Computed values

With r²SCAN, we obtain for Ti3N4 [C2/m] a V/N of 10.7 Å^3/atom.
With r²SCAN, we obtain for MnTaO2N [Cc, #9] a calculated minimum direct energy gap of 1.70 eV.
With r²SCAN+rVV10, we obtain for NaAgF4 [I4/mcm, #140] a heat of formation of -1.91 eV/atom.
Calculations on Rb2Ba3O3F2 [I4/mmm, #139] with r²SCAN yield a shear modulus of 24 GPa and a Young's modulus of 63 GPa.